C11H18O3 in P21, no. 4 was studied in r²SCAN+rVV10, where its energy above hull equals 136 meV/atom, its cohesive energy equals 4.52 eV/atom and its density equals 1.24 g/cm³.
Within r²SCAN+rVV10, C12H10MgO5S in C2/c is found to have an energy above hull of 212 meV/atom, a cohesive energy of 5.13 eV/atom and a density of 1.52 g/cm³.